First-principles data

When HfRu<sub>4</sub>Sn<sub>3</sub> [I4/mmm] is calculated with r²SCAN, the enthalpy of formation is -0.36 eV atom⁻¹.
We ran r²SCAN on Ca3Si4P6 [P21/m] and found that its enthalpy of formation is -0.72 eV atom⁻¹.
When Ca<sub>2</sub>Rh<sub>5</sub>B<sub>2</sub>Sb [P4/mbm] is calculated with r²SCAN, the enthalpy of formation is -0.66 eV atom⁻¹.
We ran GGA-PBEsol on Mg<sub>3</sub>WP<sub>3</sub> [Cmcm] and found that its enthalpy of formation is -0.15 eV atom⁻¹.
When Mn<sub>2</sub>Cu<sub>3</sub>Au<sub>4</sub> [C2/m] is calculated with r²SCAN, the enthalpy of formation is -0.17 eV atom⁻¹.
When RbUSbO6 [Imma] is calculated with r²SCAN, the enthalpy of formation is -2.46 eV atom⁻¹.
We ran GGA-PBEsol on TaW<sub>2</sub>MoCo<sub>2</sub> [Fmm2] and found that its enthalpy of formation is -0.09 eV atom⁻¹.
When CaLaCu<sub>2</sub>Si<sub>2</sub>Ge<sub>2</sub> [Amm2] (1/1 superlattice) is calculated with vdW-DF3-opt2 (remark: doubtful: it includes the strain energy of another functional's geometry), the enthalpy of formation is -0.52 eV atom⁻¹.
When CsI<sub>2</sub> [C2/m] is calculated with r²SCAN+rVV10, the enthalpy of formation is -1.19 eV atom⁻¹.
We ran r²SCAN on KBe2F5 [C2] and found that its enthalpy of formation is -3.43 eV atom⁻¹.
We ran r²SCAN on CaPtAl<sub>9</sub> [P6<sub>3</sub>/mmc] and found that its enthalpy of formation is -0.35 eV atom⁻¹.
We ran PET-MAD-S 1.6 (machine-learned potential) on YZnAl [Imm2] and found that its enthalpy of formation is -0.54 eV atom⁻¹.
When Li<sub>8</sub>MnO<sub>6</sub> [R-3] is calculated with r²SCAN, the enthalpy of formation is -2.06 eV atom⁻¹.
We ran GGA-PBEsol on Pt5CuP [P4/mmm] and found that its enthalpy of formation is -0.26 eV atom⁻¹.
We ran r²SCAN+U on CuVF3 [R-3c] and found that its enthalpy of formation is -2.18 eV atom⁻¹.
We ran r²SCAN on ordered Hf<sub>0.5</sub>Ti<sub>1.5</sub>N [C2/m] and found that its enthalpy of formation is -1.32 eV atom⁻¹.